Computed values

DD-r2SCANH with spin-orbit coupling gives scandium indium sulfide (ScIn3S6) (No. 141) a lowest direct band-to-band transition energy minus band gap in DD-r2SCANH of 0.08 eV.